copper magnesium vanadium oxide (CuMgVO₄) (Cmcm), aluminum substitutional on magnesium (Al_{Mg}), at the allowed chemical potentials that minimize its formation energy / r2SCAN with HSE06 band edges (remark: further charges may be stable) / formation energy with Fermi level in mid gap: 1.01 eV
Zr₂ON₂ (P1), oxygen self-interstitial (Oᵢ), at the allowed chemical potentials that minimize its formation energy / r2SCAN with HSE06 band edges (remark: further charges may be stable) / formation energy with Fermi level in mid gap: 2.35 eV
CuGa₂AsSe₂ (I4̄m2), interstitial hydrogen (Hᵢ), at the allowed chemical potentials that minimize its formation energy / r2SCAN with HSE06 band edges (remark: further charges may be stable) / formation energy with Fermi level in mid gap: 1.67 eV
silver molybdenum oxide (Ag₆Mo₁₀O₃₃) (P1̄), chlorine substitutional on oxygen (Cl_{O}), 2i site at (0.04, 0.62, 0.63), in equilibrium with the host's decomposition products / r2SCAN with HSE06 band edges / formation energy with Fermi level in mid gap: 1.35 eV
tantalum vanadium oxide (Ta₉VO₂₅) (I4̄), titanium substitutional on tantalum (Ti_{Ta}), 8g position, fractional coordinates 0.12, 0.68, 1.0, growth environment where the defect forms most readily / r2SCAN with HSE06 band edges / formation energy with Fermi level in mid gap: 0.75 eV
Zn8TeSe7 (F-43m), Te vacancy, in the growth that favours it most / r2SCAN with HSE06 band edges (remark: further charges may be stable) / formation energy with Fermi level in mid gap: 1.81 eV
GaAl7N8 (Cm), N vacancy, site 4b at 0.15 0.25 0.17, in the growth that favours it most / r2SCAN with HSE06 band edges / formation energy with Fermi level in mid gap: 3.12 eV
scheelite CaWO₄, tungsten self-interstitial (Wᵢ), at the allowed chemical potentials that minimize its formation energy / r2SCAN with HSE06 band edges (remark: further charges may be stable) / formation energy with Fermi level in mid gap: 2.67 eV
Zn₂SnSiN₄ (Pmn2₁), aluminum substitutional on zinc (Al_{Zn}), at the chemical potentials of the host's decomposition phases / r2SCAN with HSE06 band edges / formation energy with Fermi level in mid gap: 0.12 eV
sodalite-type Ca₄Al₆O₁₃, nitrogen substitutional on oxygen (N_{O}), 24g position, fractional coordinates 0.14, 0.14, 0.41, growth environment where the defect forms most readily / r2SCAN with HSE06 band edges / formation energy with Fermi level in mid gap: 2.33 eV
Bi₂TeS₂ (R3m), tin substitutional on bismuth (Sn_{Bi}), under growth conditions most conducive to the defect, on the 3a site at (0, 0, 0.21) / r2SCAN+rVV10 with HSE06 band edges / formation energy with Fermi level in mid gap: 0.20 eV
Mg₂AsN₃ (Cmc2₁), vacancy on the arsenic sublattice (V_{As}), at the chemical potentials of the host's decomposition phases / r2SCAN with HSE06 band edges (remark: further charges may be stable) / formation energy with Fermi level in mid gap: 5.38 eV
lanthanum yttrium rhodium oxide (La₂YRhO₆) (P2₁/c), vacancy on the rhodium sublattice (V_{Rh}), at the allowed chemical potentials that minimize its formation energy / r2SCAN with HSE06 band edges (remark: further charges may be stable) / formation energy with Fermi level in mid gap: 0.57 eV
magnesium zinc sulfide (MgZn₂S₃) (Imm2), lithium substitutional on magnesium (Li_{Mg}), at the allowed chemical potentials that minimize its formation energy / r2SCAN with HSE06 band edges (remark: further charges may be stable) / formation energy with Fermi level in mid gap: -0.10 eV
ZnGeO₃ ilmenite, antimony substitutional on germanium (Sb_{Ge}), at the allowed chemical potentials that minimize its formation energy / r2SCAN with HSE06 band edges (remark: further charges may be stable) / formation energy with Fermi level in mid gap: -0.41 eV
bismuth indium selenide (BiInSe₃) (Cmc2₁), vacancy on the selenium sublattice (V_{Se}), under growth conditions most conducive to the defect, on the 4a site at (0, 0.08, 0.34) / r2SCAN+rVV10 with HSE06 band edges (remark: further charges may be stable) / formation energy with Fermi level in mid gap: 1.03 eV